Y6Ag5In in Cmmm by DFT-r2SCAN => 44 component of the elastic stiffness tensor in Voigt notation 35.3 GPa, 55 component of the elastic stiffness tensor in Voigt notation 38.3 GPa, 66 component of the elastic stiffness tensor in Voigt notation 22.6 GPa
SrRu(PO4)2 in C2/m by DFT-r2SCAN => 11 component of the elastic stiffness tensor in Voigt notation 115 GPa, 12 component of the elastic stiffness tensor in Voigt notation 53.1 GPa, 13 component of the elastic stiffness tensor in Voigt notation 32.8 GPa, 22 component of the elastic stiffness tensor in Voigt notation 223 GPa, 23 component of the elastic stiffness tensor in Voigt notation 81.9 GPa, 33 component of the elastic stiffness tensor in Voigt notation 121 GPa
Ca2Mg3Pt2Sn in Cm by DFT-r2SCAN => 44 component of the elastic stiffness tensor in Voigt notation 49.6 GPa, 55 component of the elastic stiffness tensor in Voigt notation 25.3 GPa, 66 component of the elastic stiffness tensor in Voigt notation 31.4 GPa, 15 component of the elastic stiffness tensor in Voigt notation -1.8 GPa, 25 component of the elastic stiffness tensor in Voigt notation 2.8 GPa, 35 component of the elastic stiffness tensor in Voigt notation 2.9 GPa
LaPd4Pt in Cmmm by DFT-r2SCAN => 44 component of the elastic stiffness tensor in Voigt notation 58.2 GPa, 55 component of the elastic stiffness tensor in Voigt notation 44.1 GPa, 66 component of the elastic stiffness tensor in Voigt notation 51.8 GPa
BaBeSiO4 in Cm by DFT-r2SCAN => 11 component of the elastic stiffness tensor in Voigt notation 171 GPa, 12 component of the elastic stiffness tensor in Voigt notation 59.2 GPa, 13 component of the elastic stiffness tensor in Voigt notation 33.7 GPa, 22 component of the elastic stiffness tensor in Voigt notation 251 GPa, 23 component of the elastic stiffness tensor in Voigt notation 58.7 GPa, 33 component of the elastic stiffness tensor in Voigt notation 176 GPa
Mg2ZnSi2 in P-1 by DFT-r2SCAN => 24 component of the elastic stiffness tensor in Voigt notation -18.8 GPa, 25 component of the elastic stiffness tensor in Voigt notation 1.1 GPa, 26 component of the elastic stiffness tensor in Voigt notation -1.9 GPa, 34 component of the elastic stiffness tensor in Voigt notation 13.0 GPa, 35 component of the elastic stiffness tensor in Voigt notation 7.0 GPa, 36 component of the elastic stiffness tensor in Voigt notation -2.3 GPa
SrCa2WN4 in Pmn2_1 by DFT-r2SCAN => 44 component of the elastic stiffness tensor in Voigt notation 42.5 GPa, 55 component of the elastic stiffness tensor in Voigt notation 52.8 GPa, 66 component of the elastic stiffness tensor in Voigt notation 28.6 GPa
CaPt3As in I4mm by DFT-r2SCAN => 11 component of the elastic stiffness tensor in Voigt notation 182 GPa, 12 component of the elastic stiffness tensor in Voigt notation 117 GPa, 13 component of the elastic stiffness tensor in Voigt notation 121 GPa, 33 component of the elastic stiffness tensor in Voigt notation 255 GPa, 44 component of the elastic stiffness tensor in Voigt notation 45.9 GPa, 66 component of the elastic stiffness tensor in Voigt notation 58.3 GPa
Cu2TeSe3 in Cc by DFT-r2SCAN => 46 component of the elastic stiffness tensor in Voigt notation -8.1 GPa
cubic Sr2Si by DFT-r2SCAN => 11 component of the elastic stiffness tensor in Voigt notation 70.1 GPa, 12 component of the elastic stiffness tensor in Voigt notation 11.3 GPa, 44 component of the elastic stiffness tensor in Voigt notation 15.1 GPa
Ta6VMo in I4/mmm by DFT-r2SCAN => 11 component of the elastic stiffness tensor in Voigt notation 308 GPa, 12 component of the elastic stiffness tensor in Voigt notation 157 GPa, 13 component of the elastic stiffness tensor in Voigt notation 144 GPa, 33 component of the elastic stiffness tensor in Voigt notation 290 GPa, 44 component of the elastic stiffness tensor in Voigt notation 74.7 GPa, 66 component of the elastic stiffness tensor in Voigt notation 64.3 GPa
Y8PtAs3Se4 in R-3m by DFT-r2SCAN => 12 component of the elastic stiffness tensor in Voigt notation 41.1 GPa, 13 component of the elastic stiffness tensor in Voigt notation 54.8 GPa, 33 component of the elastic stiffness tensor in Voigt notation 117 GPa, 44 component of the elastic stiffness tensor in Voigt notation 53.2 GPa, 14 component of the elastic stiffness tensor in Voigt notation -16.5 GPa
Sr3Pd2Cu2Ge4 in Immm by DFT-r2SCAN => 44 component of the elastic stiffness tensor in Voigt notation 37.0 GPa, 55 component of the elastic stiffness tensor in Voigt notation 36.9 GPa, 66 component of the elastic stiffness tensor in Voigt notation 27.5 GPa
La3Ga4Al2 in C2/m by DFT-r2SCAN => 11 component of the elastic stiffness tensor in Voigt notation 134 GPa, 12 component of the elastic stiffness tensor in Voigt notation 36.3 GPa, 13 component of the elastic stiffness tensor in Voigt notation 29.1 GPa, 22 component of the elastic stiffness tensor in Voigt notation 161 GPa, 23 component of the elastic stiffness tensor in Voigt notation 35.9 GPa, 33 component of the elastic stiffness tensor in Voigt notation 145 GPa
La6SbAs2P3 in C2/m by r2SCAN+rVV10 => 44 component of the elastic stiffness tensor in Voigt notation 67.9 GPa, 55 component of the elastic stiffness tensor in Voigt notation 37.3 GPa, 66 component of the elastic stiffness tensor in Voigt notation 33.7 GPa, 15 component of the elastic stiffness tensor in Voigt notation 15.5 GPa, 25 component of the elastic stiffness tensor in Voigt notation -8.3 GPa, 35 component of the elastic stiffness tensor in Voigt notation -7.4 GPa
La3Pd4P4 in Immm by DFT-r2SCAN => 11 component of the elastic stiffness tensor in Voigt notation 174 GPa, 12 component of the elastic stiffness tensor in Voigt notation 70.2 GPa, 13 component of the elastic stiffness tensor in Voigt notation 74.5 GPa, 22 component of the elastic stiffness tensor in Voigt notation 203 GPa, 23 component of the elastic stiffness tensor in Voigt notation 91.1 GPa, 33 component of the elastic stiffness tensor in Voigt notation 203 GPa
C5H8NO8PSr2 in P-1 by r2SCAN+rVV10 => 45 component of the elastic stiffness tensor in Voigt notation 1.9 GPa, 46 component of the elastic stiffness tensor in Voigt notation 2.1 GPa, 56 component of the elastic stiffness tensor in Voigt notation -0.1 GPa
Sr5N2S2 in C2/m by r2SCAN+rVV10 => 46 component of the elastic stiffness tensor in Voigt notation 5.3 GPa
CaLaBiFeO6 in Pc by r2SCAN+U => 11 component of the elastic stiffness tensor in Voigt notation 226 GPa, 12 component of the elastic stiffness tensor in Voigt notation 121 GPa, 13 component of the elastic stiffness tensor in Voigt notation 104 GPa, 22 component of the elastic stiffness tensor in Voigt notation 233 GPa, 23 component of the elastic stiffness tensor in Voigt notation 103 GPa, 33 component of the elastic stiffness tensor in Voigt notation 221 GPa
Ba6Pt2S in R-3 by DFT-r2SCAN => 11 component of the elastic stiffness tensor in Voigt notation 27.8 GPa, 12 component of the elastic stiffness tensor in Voigt notation 9.2 GPa, 13 component of the elastic stiffness tensor in Voigt notation 8.7 GPa, 33 component of the elastic stiffness tensor in Voigt notation 34.7 GPa, 44 component of the elastic stiffness tensor in Voigt notation 5.3 GPa, 14 component of the elastic stiffness tensor in Voigt notation 1.3 GPa
Sc2Rh3Ir3 in Pmmm by DFT-r2SCAN => 44 component of the elastic stiffness tensor in Voigt notation 149 GPa, 55 component of the elastic stiffness tensor in Voigt notation 151 GPa, 66 component of the elastic stiffness tensor in Voigt notation 154 GPa
Ti4TaMn in C2/m by DFT-r2SCAN => 46 component of the elastic stiffness tensor in Voigt notation -10.1 GPa
Ni8In2P in P4/mmm by DFT-r2SCAN => 11 component of the elastic stiffness tensor in Voigt notation 252 GPa, 12 component of the elastic stiffness tensor in Voigt notation 159 GPa, 13 component of the elastic stiffness tensor in Voigt notation 140 GPa, 33 component of the elastic stiffness tensor in Voigt notation 259 GPa, 44 component of the elastic stiffness tensor in Voigt notation 87.2 GPa, 66 component of the elastic stiffness tensor in Voigt notation 112 GPa
BaAg6O4 in Pnna by DFT-r2SCAN => 44 component of the elastic stiffness tensor in Voigt notation 15.5 GPa, 55 component of the elastic stiffness tensor in Voigt notation 11.8 GPa, 66 component of the elastic stiffness tensor in Voigt notation 9.8 GPa